DFT results

Gd3FeO6 (Cmc21) by r²SCAN+U and HSE06 -> square of the largest thickness-shear coupling factor k 0.9 %, largest thin-film piezoelectric coefficient e31,f 0.28 C/m2, energy-harvesting figure of merit FOM_max 0.57 GPa